Mg3Zn2S2Te3 (Imm2); PET-OMat-S (machine-learned potential); unit-cell volume (20 atoms): 557.6 Å³; volume per atom: 27.88 Å³
HgAu2Se2 (C2/m); optB86b-vdW; unit-cell volume (10 atoms): 262.2 Å³
Sr6TiO8 (Fm-3m); r²SCAN; unit-cell volume: 1014 Å³; number of formula units Z: 4; volume per atom: 16.89 Å³
Pt₄Br₅F₁₁ (No. 1); r2SCAN+rVV10; unit-cell volume: 353.0 Å³; number of atoms in the cell: 20
PtNi₃Fe₂ (No. 123); HSEsol (remark: doubtful: it relaxed to a cell whose proportions differ from the given one's by over 8%); unit-cell volume (Z = 1): 71.82 Å³; volume per atom: 11.97 Å³
BiInO3 (Pmc21); r²SCAN; unit-cell volume (Z = 2): 154.4 Å³; volume per atom: 15.44 Å³
Ca5Mg (P4/mmm); PET-OMat-S (machine-learned potential); unit-cell volume: 232.0 Å³; number of atoms in the cell: 6
In₃Au₂Mg₃ (No. 123); GGA-PBE; unit-cell volume: 175.1 Å³; number of formula units Z: 1; volume per atom: 21.89 Å³
Bi₂Te₂Se (No. 8); SevenNet-0+D3(BJ) (machine-learned potential); unit-cell volume: 640.2 Å³; number of atoms in the cell: 20
Ca₅Sr (No. 8); r²SCAN; unit-cell volume: 545.5 Å³; number of formula units Z: 2; volume per atom: 45.46 Å³
LaNdO2(O2) (Cm); r²SCAN; unit-cell volume (Z = 2): 180.5 Å³
Be₂Cd₃O₅ (No. 136); r²SCAN; unit-cell volume: 442.8 Å³; number of formula units Z: 4
FeSi-type CoSi; MACE-MPA-0 (a learned potential that was trained on PBE), at its own relaxed structure and not DFT's; unit-cell volume: 85.92 Å³; number of formula units Z: 4
Co₅Fe₂Si (No. 123); r²SCAN; unit-cell volume: 88.64 Å³; number of formula units Z: 1; volume per atom: 11.08 Å³
Al4NP2Sb (Pmm2); r²SCAN; unit-cell volume (Z = 1): 152.7 Å³
thortveitite-type Sc₂Ge₂O₇; r2SCAN+rVV10; unit-cell volume (Z = 2): 272.1 Å³; volume per atom: 12.37 Å³